Computed values

formula  symmetry  theory  input longitudinal modulus for the AMSET calculation [GPa]
BeZnSi2As4  I-4, no. 82  strained cells' stresses (r2SCAN)  154
K2AuSb  Cmcm, no. 63  strained cells' stresses (r2SCAN)  30
Mg2CdTe3  Cc, no. 9  strained cells' stresses (r2SCAN+rVV10)  57
AgZn2AlTe4  I-42m, no. 121  strained cells' stresses (r2SCAN+rVV10)  79